At the DFT (r2SCAN) level, La3Co3Au [P21/m] shows a mean Bader basin volume (La) of 27.0 Å³, a mean Bader basin volume (Co) of 16.7 Å³ and a mean Bader basin volume (Au) of 37.1 Å³.

At the DFT (r2SCAN) level, Eu2BN2Br [R-3m] shows a mean Bader basin volume (Eu) of 20.6 Å³, a mean Bader basin volume (B) of 4.1 Å³, a mean Bader basin volume (N) of 22.1 Å³ and a mean Bader basin volume (Br) of 35.0 Å³.

According to DFT (r2SCAN), Hf₂TiNi₂Pt₂As₄ [No. 6] has a mean Bader basin volume (Hf) of 13.0 Å³, a mean Bader basin volume (Ti) of 10.4 Å³, a mean Bader basin volume (Ni) of 12.4 Å³, a mean Bader basin volume (Pt) of 20.9 Å³ and a mean Bader basin volume (As) of 19.6 Å³.

At the DFT (r2SCAN) level, Ba₅Nb₂O₁₀ [No. 36] shows a mean Bader basin volume (Ba) of 24.2 Å³, a mean Bader basin volume (Nb) of 9.0 Å³ and a mean Bader basin volume (O) of 15.3 Å³.

According to r²SCAN+U, Sr₃Cr₂NbO₉ [No. 164] has a mean Bader basin volume (Sr) of 15.4 Å³, a mean Bader basin volume (Cr) of 7.0 Å³, a mean Bader basin volume (Nb) of 8.6 Å³ and a mean Bader basin volume (O) of 12.2 Å³.

According to DFT (r2SCAN), LaPdZn₂Ga [No. 44] has a mean Bader basin volume (La) of 22.7 Å³, a mean Bader basin volume (Pd) of 21.7 Å³, a mean Bader basin volume (Zn) of 17.2 Å³ and a mean Bader basin volume (Ga) of 18.7 Å³.

According to DFT (r2SCAN), CoNiP [No. 129] has a mean Bader basin volume (Co) of 10.1 Å³, a mean Bader basin volume (Ni) of 9.2 Å³ and a mean Bader basin volume (P) of 12.8 Å³.

At the r²SCAN+rVV10 level, Ba₂ZnGaN [No. 11] shows a mean Bader basin volume (Ba) of 29.1 Å³, a mean Bader basin volume (Zn) of 21.9 Å³, a mean Bader basin volume (Ga) of 36.8 Å³ and a mean Bader basin volume (N) of 18.1 Å³.

According to DFT (r2SCAN), Mg₃Ag₄In₂Ga₂ [No. 164] has a mean Bader basin volume (Mg) of 6.9 Å³, a mean Bader basin volume (Ag) of 26.4 Å³, a mean Bader basin volume (In) of 25.7 Å³ and a mean Bader basin volume (Ga) of 21.7 Å³.

According to DFT (r2SCAN), HoRh₄B₄ [No. 137] has a mean Bader basin volume (Ho) of 14.0 Å³, a mean Bader basin volume (Rh) of 14.7 Å³ and a mean Bader basin volume (B) of 7.8 Å³.

At the r²SCAN+rVV10 level, RbPaF6 [Cmme] shows a mean Bader basin volume (Rb) of 25.5 Å³, a mean Bader basin volume (Pa) of 14.7 Å³ and a mean Bader basin volume (F) of 15.5 Å³.

At the DFT (r2SCAN) level, Mg₂Au₆ZnAl [No. 2] shows a mean Bader basin volume (Mg) of 5.5 Å³, a mean Bader basin volume (Au) of 22.8 Å³, a mean Bader basin volume (Zn) of 14.0 Å³ and a mean Bader basin volume (Al) of 7.5 Å³.

According to DFT (r2SCAN), RbNa(BF₄)₂ [No. 166] has a mean Bader basin volume (Rb) of 24.6 Å³, a mean Bader basin volume (Na) of 8.6 Å³, a mean Bader basin volume (B) of 1.0 Å³ and a mean Bader basin volume (F) of 14.7 Å³.

According to DFT (r2SCAN), LaNiAgP2 [P4/nmm] has a mean Bader basin volume (La) of 20.1 Å³, a mean Bader basin volume (Ni) of 11.8 Å³, a mean Bader basin volume (Ag) of 17.9 Å³ and a mean Bader basin volume (P) of 18.9 Å³.

According to DFT (r2SCAN), Ho₂O₂Se [No. 164] has a mean Bader basin volume (Ho) of 13.9 Å³, a mean Bader basin volume (O) of 13.9 Å³ and a mean Bader basin volume (Se) of 28.9 Å³.

According to r²SCAN+rVV10, CmTlPo₂ [No. 166] has a mean Bader basin volume (Cm) of 23.5 Å³, a mean Bader basin volume (Tl) of 33.0 Å³ and a mean Bader basin volume (Po) of 46.2 Å³.